crystal & space group & system & theory & remark & result & lab value \\
\hline
ZrHfCa$_2$O$_6$ & No. 14 & substitutional Er impurity at the Ca site (Er$_{Ca}$) & r²SCAN with HSE06 band edges & further charges may be stable & free-to-bound emission linewidth at room temperature (hole capture in charge state 0) 0.65 eV & - \\
Bi$_2$RhCa & No. 129 & (100) face, 9.0 Å slab & PBEsol & - & workfunction 3.71 eV & - \\
IrMnSrSi$_2$ & No. 119 & - & r2SCAN & - & saturation magnetisation μ_0M_s 0.35 T; spin polarization P at the Fermi energy 25 % & - \\
diopside (MgCaSi$_2$O$_6$) & - & - & r²SCAN, Reuss's bound, as under hydrostatic pressure & - & K$_0$ 113 GPa & bulk modulus 114 GPa (diopside, 300 K) \\